Q: What does PET-OMat-S (machine-learned potential) give for SnCu2Au (space group I-4m2)?
A: The volume of the unit cell (Z = 2) is 129.7 Å³.

Q: What does r²SCAN give for CuPtAs (space group C2/m)?
A: The unit cell volume is 193.2 Å³ and the number of formula units Z is 4.